DFT results

K2RbTlCd2Si2S8 (P222) was studied in r²SCAN, where its unit cell volume equals 397.9 Å³ and its number of formula units Z equals 1.
Within mBEEF, SnZn3Te4 (P-43m) is found to have a unit cell volume (8 atoms) of 263.1 Å³ and a volume per atom of 32.89 Å³.
Na6Si2Se7 (C2/c) was studied in r²SCAN, where its unit cell volume equals 1546 Å³, its number of formula units Z equals 4 and its volume per atom equals 25.77 Å³.
Within PBEsol, Na2CoAlO4 (#12) is found to have a unit cell volume (16 atoms) of 149.9 Å³.
Pb2Sn2Se3Te (Amm2) was studied in r2SCAN+rVV10, where its unit cell volume equals 458.1 Å³ and its number of formula units Z equals 2.
δ-BiB3O6 was studied in HSE06, where its unit cell volume equals 352.4 Å³ and its number of atoms in the cell equals 40.
Within PBEsol, Ni2PdAgIn2 (#38) is found to have a unit cell volume of 209.5 Å³ and a number of formula units Z of 2.
Within r²SCAN, Ca2(CN2)Cl2 (#12) is found to have a unit cell volume (14 atoms) of 255.8 Å³ and a volume per atom of 18.27 Å³.
Within r²SCAN, La3PtGa5O14 (P321) is found to have a unit cell volume of 304.5 Å³, a number of formula units Z of 1 and a volume per atom of 13.24 Å³.
Within PET-OMAD-S (machine-learned potential), GeSi (#139) is found to have a unit cell volume of 69.08 Å³ and a number of formula units Z of 2.
Within PBEsol, NiPd2Sn4 (#8) is found to have a unit cell volume of 270.9 Å³ and a number of formula units Z of 2.
Ti4CoPd (P4/mmm) was studied in r2SCAN+rVV10, where its unit cell volume (Z = 1) equals 90.12 Å³ and its volume per atom equals 15.02 Å³.